Computed values

Task: estimate the DFT (PBEsol) result for Ba2SrWO6 (#148).
Answer: unit cell volume (hexagonal axes) 468.6 Å³ and number of formula units Z 3

Task: estimate the DFT (PBEsol) result for HfW2N3 (P-3m1).
Answer: unit cell volume (6 atoms) 62.61 Å³

Task: estimate the DFT (PBEsol) result for HgPbS2 (#115).
Answer: unit cell volume 119.2 Å³ and number of atoms in the cell 4

Task: estimate the PBE+D3 result for rutile SnO2 (P42/mnm).
Answer: unit cell volume 74.22 Å³ and number of atoms in the cell 6

Task: estimate the DFT (PBE) result for GaBAs2 (#160).
Answer: unit cell volume (hexagonal axes, 12 atoms) 225.8 Å³

Q: What does PBEsol+D3(BJ) give for AlBP2 (#160)?
A: The unit cell volume (hexagonal axes, Z = 3) is 185.9 Å³ and the volume per atom is 15.49 Å³.

Task: estimate the r2SCAN+U result for SrNiSi2O6 (#15).
Answer: unit cell volume 458.8 Å³ and number of formula units Z 4

Q: What does DFT (r2SCAN) give for BaH2SiP4O14 (P-1)?
A: The unit cell volume (22 atoms) is 257.8 Å³.

Task: estimate the SevenNet-l3i5 (machine-learned potential) result for HfNbTi2O8 (#65).
Answer: unit cell volume (24 atoms) 279.3 Å³

Q: What does DFT (PBEsol) give for Zr2Ru3Si (P63/mmc)?
A: The unit cell volume is 187.6 Å³ and the number of atoms in the cell is 12.

Task: estimate the DFT (r2SCAN) result for Ta2WMo3 (#99).
Answer: unit cell volume 98.04 Å³ and number of formula units Z 1

Q: What does PET-OMAD-S+D3(BJ) (machine-learned potential) give for In4Ga4As7P (Pm)?
A: The unit cell volume is 387.2 Å³ and the number of formula units Z is 1.

Task: estimate the DFT (PBEsol) result for ScNbB3 (#63).
Answer: unit cell volume 206.2 Å³ and number of atoms in the cell 20

Task: estimate the SevenNet-0 (machine-learned potential) result for TaMn2Si (#225).
Answer: unit cell volume 202.1 Å³ and number of atoms in the cell 16

Q: What does r2SCAN+U+rVV10 give for Cs3MnI6 (#14)?
A: The unit cell volume (20 atoms) is 942.6 Å³.

Q: What does hybrid DFT (HSE06) give for Zn2BeN2 (#194)?
A: The unit cell volume is 100.2 Å³, the number of atoms in the cell is 10 and the volume per atom is 10.02 Å³.

Task: estimate the DFT (PBEsol) result for LiIrIn2 (#225).
Answer: unit cell volume 267.7 Å³, number of formula units Z 4 and volume per atom 16.73 Å³

Q: What does DFT (PBEsol) give for chalcopyrite MgGeSb2?
A: The unit cell volume (Z = 4) is 498.8 Å³.

Q: What does r2SCAN+rVV10 give for Nb2CSe2 (#156)?
A: The unit cell volume is 86.35 Å³ and the number of atoms in the cell is 5.

Q: What does DFT (r2SCAN) give for PbGd15O24 (#148)?
A: The unit cell volume (hexagonal axes) is 3794 Å³ and the number of atoms in the cell is 240.

Task: estimate the DFT (r2SCAN) result for Mn7Al2Bi6 (#12).
Answer: unit cell volume 659.7 Å³, number of formula units Z 2 and volume per atom 21.99 Å³

Q: What does DFT (r2SCAN) give for Li4Ta3TeO12 (#1)?
A: The unit cell volume (20 atoms) is 212.2 Å³.

Q: What does PET-OMat-S (machine-learned potential) give for Pb2SeS (#123)?
A: The unit cell volume is 114.4 Å³, the number of atoms in the cell is 4 and the volume per atom is 28.61 Å³.

Task: estimate the DFT (PBE) result for Mg2As2O5 (#15).
Answer: unit cell volume (Z = 4) 616.0 Å³